Simulation summary

| formula | symmetry | system | functional | remark | result |
|---|---|---|---|---|---|
| zinc-blende SiGe | - | Si vacancy defect next to the H interstitial, ordered alloy structure | r²SCAN | - | trap level Et − Ev (+1/0) -0.02 eV; trap level Et − Ev (0/-1) 0.28 eV; trap level Et − Ev (-1/-2) 0.65 eV; trap level Et − Ev (-2/-3) 0.91 eV |
| RhSn2 | #140 | - | GGA-PBEsol | - | mean density of states in a window of roughly ±0.4 eV centred on EF 0.377 states/eV per atom |
| Y4SnN2S | P-6m2 | Se substituting for S, 1 in 4 | r²SCAN | - | energy of substitution 0.71 eV |
| Ag3VSe2S2 | #35 | T = 300 K | r2SCAN+rVV10 | - | κ_lat 1.1 W m⁻¹ K⁻¹; κ_lat without phonon-isotope scattering 1.1 W m⁻¹ K⁻¹; lattice thermal conductivity at a grain size of 100 nm 0.76 W m⁻¹ K⁻¹; lattice thermal diffusivity αL 0.76 mm²/s; constant-volume heat capacity 1.43 MJ/(m³ K); specific-heat-weighted anharmonic phonon linewidth in percent of frequency 4.6 |
| ScPSe3S | P-1 | - | r2SCAN+rVV10 | - | effective hole mass for density of states calculations 3.0 m_0; VB effective density of states at 300 K 1.3e+20 per cm³; energy offset between the first and second valence bands 0.01 eV |
| CrCmTeO6 | #163 | - | r2SCAN+U | - | nearest-neighbour Te–O distance 1.93 Å; nearest-neighbour Cr–O distance 1.99 Å; shortest Cm–O bond length 2.38 Å |
| Ni2Ru2Ir | #11 | - | r²SCAN | - | plasma energy 3.48 eV; Fermi-surface rms average of vF 2.21 ×10⁵ m/s; ρλ 9.78 ×10⁻¹⁶ Ω m²; minimum plasma frequency 2.93 eV; ħω_p (max) 3.77 eV; resistivity–mean free path product along the best axis 8.18 ×10⁻¹⁶ Ω m² |
| hexagonal LaGa2(0001) on a rhombohedral Bi2Te3(0001) substrate | - | - | r2SCAN+rVV10 | - | shortest interfacial contact distance 3.28 Å |
| Na2PbZn2S4 | #12 | - | HSE | - | D_calc 3.959 g/cc; mean nearest-neighbour distance 2.495 Å; lattice parameter along the a axis 15.10 Å; cell parameter along the b axis 3.915 Å; cell length c 8.426 Å; lattice angle β of the conventional cell 120.3 degrees |
| amorphous Fe76Zr10B14 (at.%) | - | - | r²SCAN | a learned potential made the glass; this method failed its lab check | lattice thermal conductivity at 300 K 0.82 W m⁻¹ K⁻¹ |
| D03 Fe3Co | #225 | B interstitial | r²SCAN | - | ΔV_rel(B_i) 8.4 Å3; difference in total cell magnetic moment (with minus without one interstitial B atom) -0.60 Bohr magnetons |
| Ba3LaAl2O8 | #13 | - | r²SCAN | - | formation energy per atom -3.08 eV per atom |
| Nb4SiTe4 | #55 | T = 600 K | r2SCAN+rVV10 | - | median free path of the heat carriers 59 nm; κ-weighted median phonon speed 2.1 km/s; τ_median of heat-conducting phonons 14 ps |
| C15H14N4O6 | #2 | - | r2SCAN+rVV10 | - | formation energy per atom -0.12 eV per atom |
| WInAl2 | I4/mmm | - | r2SCAN+SOC | - | mean density of states in a window of roughly ±0.2 eV centred on EF 0.772 states/eV per atom; average electron speed at the Fermi level 2.521 10⁵ m/s |
| HgAlIO6 | P-31c | - | r²SCAN | - | formation energy per atom -1.16 eV per atom |
| AcScPuO6 | P-31c | - | r2SCAN+U | - | mean Sc Bader volume 8.5 Å3; mean Ac Bader volume 23.1 Å3; mean Pu Bader volume 13.9 Å3; mean O Bader volume 15.9 Å3 |
| CsCr5Se8 | C2/m | - | r²SCAN | - | RMS atomic displacement (Cs, a axis, 298 K) 0.174 Å; rms displacement u_rms of Cs along [010] at T = 298 K 0.113 Å; Cs c-axis RMS displacement at 298 K 0.147 Å; RMS atomic displacement (Cr, a axis, 298 K) 0.084 Å; rms displacement u_rms of Cr along [010] at T = 298 K 0.079 Å; Cr c-axis RMS displacement at 298 K 0.085 Å |
| Mg14ZnNiO16 | P4/mmm | - | r2SCAN+U and HSE06 | - | high-frequency dielectric constant 3.17; vibrational part of the static dielectric constant 7.16; refractive index n 1.78; birefringence Δn 0.015; reflectivity below the band gap 0.079; optical polarizability 29.8 Å³ per formula unit |
| Mg2PbSnTe4 | #25 | - | r²SCAN | - | lowest ω_opt(Γ) (< 0 if imaginary) -30.64 1/cm |
| Cu2O | Pn-3m | electrons | r2SCAN+SOC | The undoped crystal's own electrons and holes change the coefficient by 10 μV/K or more up to 10¹⁹ per cm³ at 900 K, and the second set's often at heavier doping and lower temperature too. Those values hang on the gap, and on giving electrons and holes the same relaxation time. r2SCAN usually makes a gap too narrow. HSE06 gives these bands a gap of 1.92 eV | 600 K Seebeck coefficient when doped to 1e+18 carriers per cubic centimeter -566 μV/K; 600 K Seebeck coefficient when doped to 1e+19 carriers per cubic centimeter -378 μV/K; 600 K Seebeck coefficient when doped to 1e+20 carriers per cubic centimeter -190 μV/K; 600 K Seebeck coefficient when doped to 1e+21 carriers per cubic centimeter -56 μV/K |
| CaEu2AsBr3 | #123 | - | HSE | - | calculated Eg^dir 0.91 eV |
| Sc3GaO6 | R-3 | - | r²SCAN | - | Sc c-axis RMS displacement at 298 K 0.063 Å; √⟨u_⊥c²⟩ of Sc at 298 K 0.060 Å; Ga c-axis RMS displacement at 298 K 0.063 Å; √⟨u_⊥c²⟩ of Ga at 298 K 0.059 Å; O c-axis RMS displacement at 298 K 0.073 Å; √⟨u_⊥c²⟩ of O at 298 K 0.069 Å |
| Mn3Ni9Ga3Al | Pm-3m | - | r²SCAN | - | imaginary dielectric function ε2 (interband only) at 0.5 eV 31; imaginary dielectric function ε2 (interband only) at 0.75 eV 18; imaginary dielectric function ε2 (interband only) at 1 eV 11; imaginary dielectric function ε2 (interband only) at 1.25 eV 8.6; imaginary dielectric function ε2 (interband only) at 1.5 eV 13; imaginary dielectric function ε2 (interband only) at 2 eV 16 |
| Zr2Nb2B3 | C2/m | - | HSE | - | calculated bandgap energy 0.00 eV |
| KGd(SeO4)2 | P-3m1 | - | r²SCAN | - | Weiss constant θ -0.63 K |
| Ba2CuIrO6 | I4/m | - | r²SCAN | - | G-modulus 54 GPa; E-modulus 141 GPa |
| SrCaPdNiAs4 | #1 | under uniaxial strain of +1% in the [100] direction, other dimensions fixed | GGA-PBEsol | - | mean density of states in a window of roughly ±0.4 eV centred on EF 0.377 states/eV per atom; energy difference ΔE with respect to the unstrained lattice 0.619 meV per atom; longitudinal stress in uniaxial tension (+) or compression (−) 1.082 GPa |
| PbS2 | #205 | - | r²SCAN | without LO-TO splitting | ω_max(Γ) 489 1/cm |
| CsUO2(NO3)3 | R-3c | - | r2SCAN+SOC | - | r2SCAN Eg w/ SOC 2.72 eV |
| LaAu2Zn5 | #71 | - | r²SCAN | - | imaginary dielectric function ε2 (interband only) at 3 eV 8.5; imaginary dielectric function ε2 (interband only) at 5 eV 6.5 |
| BaMg(CO3)2 | R-3c | - | r²SCAN | - | calculated bandgap energy 4.98 eV |